DFT results

When spinel MnRh$_2$O$_4$ is calculated with PBEsol, the unit-cell volume is 624.4 Å³, the number of atoms in the cell is 56 and the volume per atom is 11.15 Å³.

When RbLuBeSe3 (space group Cmcm) is calculated with r2SCAN+rVV10, the unit-cell volume (24 atoms) is 625.7 Å³.

When RhNiAs (space group F$\bar{4}$3m) is calculated with PET-OMat-S (machine-learned potential), the unit-cell volume is 176.8 Å³ and the number of formula units Z is 4.

When ZrSnSi$_2$Se$_6$ (space group P$\bar{3}$1c) is calculated with r2SCAN+rVV10, the unit-cell volume (20 atoms) is 524.2 Å³.